Computed values

With r2SCAN+rVV10, we obtain for In2La4O (I4/mmm) a cell volume of 417.6 Å³ and a number of atoms in the cell of 14. With HSE06, we obtain for ordered ZrSi0.25Ge0.75Te0.5Se0.5 (Fmm2) a cell volume of 990.4 Å³, a number of atoms in the cell of 48 and a volume per atom of 20.63 Å³. Calculations on Bi(BF4)F2 (P1) with r2SCAN+rVV10 yield a cell volume of 101.6 Å³ and a number of atoms in the cell of 8. With r2SCAN+rVV10, we obtain for Pb2TeCl2 (R-3m) a cell volume (hexagonal axes, 15 atoms) of 476.9 Å³. With LDA, we obtain for CdHe2SnF6 (Fm-3m) a cell volume of 552.9 Å³ and a number of formula units Z of 4. With PBEsol, we obtain for CoCu3 (C2/m) a cell volume (Z = 2) of 88.70 Å³ and a volume per atom of 11.09 Å³. With MACE-MPA-0 (machine-learned potential), we obtain for CoNb (Pm-3m) a cell volume of 29.26 Å³ and a number of atoms in the cell of 2. Calculations on Ga4InSb5 (R3m) with PBE yield a cell volume (hexagonal axes) of 939.2 Å³ and a number of formula units Z of 3. Calculations on PbCd3S2Te2 (Pm) with LDA yield a cell volume (Z = 1) of 222.7 Å³. With r2SCAN, we obtain for Al3Fe2 (I4/mmm) a cell volume of 124.2 Å³, a number of atoms in the cell of 10 and a volume per atom of 12.42 Å³. Calculations on GaIn3 (Cmmm) with PBE yield a cell volume of 203.2 Å³, a number of formula units Z of 2 and a volume per atom of 25.40 Å³. Calculations on PaXeF9 (P-1) with r2SCAN+D4 yield a cell volume of 354.6 Å³, a number of atoms in the cell of 22 and a volume per atom of 16.12 Å³. Calculations on Nb3Ca2Ge4 (Pnma) with r2SCAN yield a cell volume (36 atoms) of 693.0 Å³. With HISS, we obtain for MgCu2GeS2Te2 (Fmm2) a cell volume (32 atoms) of 750.5 Å³ and a volume per atom of 23.45 Å³. With PBE, we obtain for Nb2O5 (Cmmm) a cell volume (14 atoms) of 197.0 Å³. Calculations on Al4Sb3N (P-43m) with PET-OMat-S (machine-learned potential) yield a cell volume of 188.3 Å³ and a number of atoms in the cell of 8. Calculations on Mg2ZnCdS4 (I-4) with PET-MAD-S 1.6 (machine-learned potential) yield a cell volume of 359.5 Å³, a number of formula units Z of 2 and a volume per atom of 22.47 Å³. With r2SCAN+rVV10, we obtain for GaAl3Sb4 (I-42m) a cell volume (16 atoms) of 464.2 Å³. With r2SCAN, we obtain for Cd7Se2Te5 (R3m) a cell volume (hexagonal axes) of 1402 Å³ and a number of atoms in the cell of 42. Calculations on Pb3Ag2 (P63/mmc) with PET-OMAD-S (machine-learned potential) yield a cell volume of 262.4 Å³ and a number of atoms in the cell of 10. Calculations on NiZr3Si4 (Pm) with SevenNet-0 (machine-learned potential) yield a cell volume of 135.5 Å³, a number of formula units Z of 1 and a volume per atom of 16.94 Å³. Calculations on Eu2H6BCl (Cm) with r2SCAN yield a cell volume (20 atoms) of 243.0 Å³. Calculations on ThSiAs (P4/nmm) with r2SCAN+rVV10 yield a cell volume of 140.0 Å³ and a number of formula units Z of 2. With BLYP, we obtain for RbTbSe2 (R-3m) a cell volume (hexagonal axes) of 396.8 Å³, a number of atoms in the cell of 12 and a volume per atom of 33.07 Å³. Calculations on ordered In0.25Al0.75P0.25As0.75 (Pmm2) with r2SCAN yield a cell volume (8 atoms) of 188.2 Å³. Calculations on Sn3C5 (P-43m) with PBE yield a cell volume of 105.5 Å³ and a number of formula units Z of 1. Calculations on BiS2 (C2/m) with r2SCAN+rVV10 yield a cell volume of 576.7 Å³ and a number of formula units Z of 8. With PBEsol, we obtain for GeZr3O8 (C222) a cell volume (Z = 2) of 322.2 Å³. With PBEsol, we obtain for AgLi3 (Fm-3m) a cell volume of 261.9 Å³ and a number of formula units Z of 4. With PBEsol, we obtain for FeWLa (Imma) a cell volume (Z = 4) of 216.7 Å³ and a volume per atom of 18.05 Å³. With r2SCAN, we obtain for Zr3Hf4N (C2) a cell volume (Z = 4) of 652.2 Å³. Calculations on CuNi4 (I4/mmm) with MACE-MPA-0 (machine-learned potential) yield a cell volume of 111.3 Å³, a number of formula units Z of 2 and a volume per atom of 11.13 Å³.